First-principles data

crystal & space group & system & functional & remark & result & observed \\
\hline
Y3Mg3Pt2Cu & P-62m & - & r2SCAN meta-GGA & - & D(E$_{F}$) 0.75 per eV per atom & - \\
tetragonal CaRhGeSi$_{2}$ & I4mm & - & HSEsol & - & cell volume per atom 17.3 Å³/atom & - \\
trigonal PbSnVCl$_{6}$ & P-31c & - & r2SCAN+U+rVV10 & - & magnitude of the spin contribution to the vanadium magnetic moment in the presence of SOC 2.50 μB; net spin magnetisation including spin-orbit coupling 3.00 μB per formula unit & - \\
tetragonal BaPd$_{2}$GaSn & P4/nmm & - & r2SCAN meta-GGA & - & CIELAB lightness L* 86; color coordinate a* -5; b* coordinate in CIELAB colour space 19; C* 20 & - \\
Sn3Ge2Se10 & P-3m1 & - & optB88-vdW & - & N(E) within ~0.4 eV of E$_{F}$ 0.339 states/eV per atom & - \\
monoclinic gallium dibromide & C2/m & - & rVV10 & doubtful: it relaxed to a cell whose proportions differ from the given one's by over 8% & cell volume per atom 32.1 Å³/atom & - \\
tetragonal Ti$_{2}$Si & I4/mcm & neutral Si vacancy, Si-rich & r2SCAN meta-GGA & - & formation energy before relaxation 3.57 eV; ΔM$_{tot}$ 0.0 μB & - \\
LiTa3O8 & C2/c & Ce on Li's site & r2SCAN with HSE06 band edges & further charges may be stable & no. of unpaired e⁻ (charge +3) 0.00; no. of unpaired e⁻ (charge +2) 1 & - \\
LaZn3Ga4 & P4/mmm & - & r2SCAN meta-GGA & metallic, and in good metals electrons carry most of the heat & bulk modulus divided by modulus of rigidity 1.67; longitudinal speed of sound 4.50 km s⁻¹; shear wave velocity 2.60 km s⁻¹; mean sound speed 2.88 km s⁻¹; Debye temperature (Θ$_{D}$) 323 K; minimum lattice thermal conductivity 0.76 W m⁻¹ K⁻¹ & - \\
monoclinic V$_{2}$Se$_{3}$ & C2/m & - & HSE06 hybrid DFT & - & calculated bandgap 0.31 eV & - \\
tetragonal Zr$_{2}$Pt$_{9}$Cu & P4/mmm & - & r2SCAN meta-GGA & - & D(E$_{F}$) 0.75 per eV per atom & - \\
BaAg2SiTe2S2 & C2 & - & r2SCAN+rVV10 & - & Si–S nearest-neighbor distance 2.13 Å; Ag–S nearest-neighbor distance 2.51 Å; Si–Te nearest-neighbor distance 2.51 Å; Ba–S nearest-neighbor distance 3.27 Å & - \\
monoclinic BiPtO$_{3}$ & P2$_{1}$/m & - & r2SCAN meta-GGA & - & bulk modulus divided by modulus of rigidity 2.53; longitudinal speed of sound 4.49 km s⁻¹; shear wave velocity 2.28 km s⁻¹; mean sound speed 2.56 km s⁻¹; Debye temperature (Θ$_{D}$) 323 K; minimum lattice thermal conductivity 0.90 W m⁻¹ K⁻¹ & - \\
monoclinic Sr$_{2}$Al(CO$_{3}$)F$_{5}$ & P2$_{1}$/c & - & r2SCAN meta-GGA & - & C–O nearest-neighbor distance 1.28 Å; Al–F nearest-neighbor distance 1.79 Å; Sr–F nearest-neighbor distance 2.45 Å & - \\
orthorhombic lead(II) oxide & Pmn2$_{1}$ & - & HSE06 hybrid DFT & - & calculated bandgap 2.58 eV & PbO (α, P4/nmm): band gap 1.96 eV (direct) \\
SrTa2O6 & Pnma & electrons & r2SCAN with spin–orbit coupling & - & S (300 K, doping 1e+18 cm⁻³) -553 μV K⁻¹; S (300 K, doping 1e+19 cm⁻³) -356 μV K⁻¹; S (300 K, doping 1e+20 cm⁻³) -172 μV K⁻¹; S (300 K, doping 1e+21 cm⁻³) -60 μV K⁻¹ & - \\